Simulation summary

W2Ru3Ir3 in No. 6 was studied in DFT (r2SCAN), where its ε2 at 0.5 eV excluding the intraband (Drude) term equals 63, its ε2 at 0.75 eV excluding the intraband (Drude) term equals 43, its ε2 at 1 eV excluding the intraband (Drude) term equals 35, its ε2 at 1.25 eV excluding the intraband (Drude) term equals 35, its ε2 at 1.5 eV excluding the intraband (Drude) term equals 39 and its ε2 at 2 eV excluding the intraband (Drude) term equals 37. Ba2Mg4AuGe3 in No. 115 was studied in DFT (r2SCAN), where its ε2 at 0.5 eV excluding the intraband (Drude) term equals 16, its ε2 at 0.75 eV excluding the intraband (Drude) term equals 18, its ε2 at 1 eV excluding the intraband (Drude) term equals 32, its ε2 at 1.25 eV excluding the intraband (Drude) term equals 18, its ε2 at 1.5 eV excluding the intraband (Drude) term equals 14 and its ε2 at 2 eV excluding the intraband (Drude) term equals 11. ordered W0.5Mo0.5C in No. 44 was studied in DFT (r2SCAN), where its ε2 at 0.5 eV excluding the intraband (Drude) term equals 25, its ε2 at 0.75 eV excluding the intraband (Drude) term equals 20, its ε2 at 1 eV excluding the intraband (Drude) term equals 18, its ε2 at 1.25 eV excluding the intraband (Drude) term equals 17, its ε2 at 1.5 eV excluding the intraband (Drude) term equals 23 and its ε2 at 2 eV excluding the intraband (Drude) term equals 19. Y4NiCu3 in No. 25 was studied in DFT (r2SCAN), where its ε2 at 0.5 eV excluding the intraband (Drude) term equals 65, its ε2 at 0.75 eV excluding the intraband (Drude) term equals 55, its ε2 at 1 eV excluding the intraband (Drude) term equals 38, its ε2 at 1.25 eV excluding the intraband (Drude) term equals 29, its ε2 at 1.5 eV excluding the intraband (Drude) term equals 23 and its ε2 at 2 eV excluding the intraband (Drude) term equals 15. MgPdIr2O6 in No. 65 was studied in DFT (r2SCAN), where its ε2 at 0.5 eV excluding the intraband (Drude) term equals 15, its ε2 at 0.75 eV excluding the intraband (Drude) term equals 7.8, its ε2 at 1 eV excluding the intraband (Drude) term equals 4.0, its ε2 at 1.25 eV excluding the intraband (Drude) term equals 2.5, its ε2 at 1.5 eV excluding the intraband (Drude) term equals 3.2 and its ε2 at 2 eV excluding the intraband (Drude) term equals 2.7. Mg5Au in No. 63 was studied in DFT (r2SCAN), where its ε2 at 3 eV excluding the intraband (Drude) term equals 4.1 and its ε2 at 5 eV excluding the intraband (Drude) term equals 1.2. Within r2SCAN+rVV10, Ba3YSe4 in No. 65 is found to have an ε2 at 0.5 eV excluding the intraband (Drude) term of 0.15, an ε2 at 0.75 eV excluding the intraband (Drude) term of 1.8, an ε2 at 1 eV excluding the intraband (Drude) term of 0.67, an ε2 at 1.25 eV excluding the intraband (Drude) term of 0.40, an ε2 at 1.5 eV excluding the intraband (Drude) term of 0.39 and an ε2 at 2 eV excluding the intraband (Drude) term of 0.13. Within DFT (r2SCAN), Pt12AgIn3 in No. 123 is found to have an ε2 at 3 eV excluding the intraband (Drude) term of 13 and an ε2 at 5 eV excluding the intraband (Drude) term of 5.8.